Calculated properties

HSE06 run on YMn2Sn2 (I4/mmm) (remark: not the ground state) finished: calculated band gap = 0.00 eV
r2SCAN run on Ir3Cu (C2/m) finished: calculated band gap = 0.00 eV